AlFe3Zr2 (R-3m) was studied in DFT-r2SCAN, where its ρλ along the worst axis equals 18.8 ×10⁻¹⁶ Ω m². Within DFT-r2SCAN, Pd2Ni2TiZrHfAs4 (Pm) is found to have a ρλ along the worst axis of 254 ×10⁻¹⁶ Ω m².